According to HSE06 hybrid DFT, Ca3NP (P63/mmc, hexagonal) has a unit cell volume of 213.6 Å³, a number of formula units Z of 2 and a volume per atom of 21.36 Å³.
At the r2SCAN meta-GGA level, Ti2TcB2 (P4/mbm, tetragonal) shows a unit cell volume of 110.7 Å³, a number of atoms in the cell of 10 and a volume per atom of 11.07 Å³.
According to r2SCAN meta-GGA, RaV2O6 (Pnma) has a unit cell volume of 514.8 Å³, a number of formula units Z of 4 and a volume per atom of 14.30 Å³.
At the r2SCAN meta-GGA level, Pb2SnZr3O9 (P4/mmm) shows a cell volume V (15 atoms) of 215.6 Å³.
According to DFT-LDA, marcasite RuP2 has a volume of the conventional unit cell (6 atoms) of 84.90 Å³ and a volume per atom of 14.15 Å³.
According to PET-MAD-S 1.6 (machine-learned potential), delta1-MoN has a volume of the unit cell of 20.20 Å³, a number of atoms in the cell of 2 and a volume per atom of 10.10 Å³.
According to DFT (PBE), beta-HfNI has a cell volume (hexagonal axes, 18 atoms) of 417.4 Å³ and a volume per atom of 23.19 Å³.
According to r2SCAN meta-GGA, Ca2ZnAlO3(PO4) (P21, monoclinic) has a conventional cell volume (24 atoms) of 309.8 Å³.
According to SevenNet-0 (machine-learned potential), W2GaC (R-3m, rhombohedral) (remark: doubtful: it relaxed to a cell whose proportions differ from the given one's by over 8%) has a volume of the unit cell (hexagonal axes) of 160.5 Å³ and a number of formula units Z of 3.
At the r²SCAN+rVV10 level, Ba5Cd2Sb4O2 (C2/m, monoclinic) shows a cell volume V (26 atoms) of 766.5 Å³ and a volume per atom of 29.48 Å³.
At the r²SCAN+rVV10 level, NaBa2InTe3 (R3m, rhombohedral) shows a volume of the unit cell (hexagonal axes) of 820.3 Å³ and a number of atoms in the cell of 21.
According to r2SCAN meta-GGA, HfNbN2 (P-6m2) has a unit cell volume (4 atoms) of 44.44 Å³ and a volume per atom of 11.11 Å³.
According to SevenNet-0 (machine-learned potential), Th2As2Se (P-3m1) has a volume of the conventional unit cell (5 atoms) of 138.1 Å³.
At the PET-OMAD-S (machine-learned potential) level, MgZnO2 (I41/amd, tetragonal) shows a conventional cell volume of 152.7 Å³ and a number of formula units Z of 4.
According to r²SCANh, Pb24ZrTi7O40 (P1, triclinic) has a cell volume V of 1310 Å³, a number of formula units Z of 1 and a volume per atom of 18.20 Å³.
According to r2SCAN meta-GGA, Cs2Hg(CO3)2 (C2/m, monoclinic) has a cell volume (Z = 2) of 407.0 Å³.
At the r2SCAN meta-GGA level, SrNb2O6 (P-31m, trigonal) shows a unit cell volume of 129.8 Å³, a number of atoms in the cell of 9 and a volume per atom of 14.42 Å³.
At the r2SCAN meta-GGA level, Ti4TaN5 (R3m, rhombohedral) shows a unit-cell volume (hexagonal axes) of 292.5 Å³ and a number of atoms in the cell of 30.
According to r2SCAN meta-GGA, RuTa4N3 (P-6m2, hexagonal) has a cell volume V (Z = 1) of 96.40 Å³.
According to r2SCAN meta-GGA, WBO4 (I41/amd, tetragonal) has a unit cell volume (Z = 4) of 212.4 Å³.
According to SevenNet-l3i5 (machine-learned potential), YAlO3 (P3m1) has a unit cell volume (5 atoms) of 63.06 Å³.
At the r²SCAN+D4 level, RbO2Cl (Cmcm) shows a unit-cell volume of 314.4 Å³, a number of formula units Z of 4 and a volume per atom of 19.65 Å³.
At the PET-OMAD-S (machine-learned potential) level, CdHgZn2S4 (Ama2, orthorhombic) shows a unit-cell volume of 702.0 Å³ and a number of formula units Z of 4.
According to vdW-DF2, TlCl (Pm-3m) has a unit cell volume (Z = 1) of 63.10 Å³ and a volume per atom of 31.55 Å³.
At the HSE06 hybrid DFT level, FeIn2 (Fmmm) (remark: not the ground state) shows a volume of the unit cell (Z = 8) of 492.6 Å³.
According to PET-OMat-S (machine-learned potential), CoPS (Pmn21, orthorhombic) has a cell volume (Z = 2) of 81.57 Å³ and a volume per atom of 13.59 Å³.
At the PET-OMat-S (machine-learned potential) level, Co3Rh5 (P4/mmm) shows a cell volume V of 103.1 Å³ and a number of formula units Z of 1.
According to r²SCAN+rVV10, Ag3SbS4 (I-42m, tetragonal) has a conventional cell volume of 381.0 Å³, a number of formula units Z of 2 and a volume per atom of 23.81 Å³.
According to r2SCAN meta-GGA, MoPd5 (P-62m) has a unit cell volume (6 atoms) of 89.03 Å³.
According to r2SCAN meta-GGA, Ti2Pt4Zn3 (C2/m) has a unit cell volume (18 atoms) of 264.1 Å³ and a volume per atom of 14.67 Å³.
At the r²SCAN+rVV10 level, Ba2SnTe2Se2 (P21/m, monoclinic) shows a unit cell volume of 493.2 Å³ and a number of formula units Z of 2.
At the r2SCAN meta-GGA level, LaTiNO2 (I212121, orthorhombic) shows a cell volume V of 245.8 Å³, a number of formula units Z of 4 and a volume per atom of 12.29 Å³.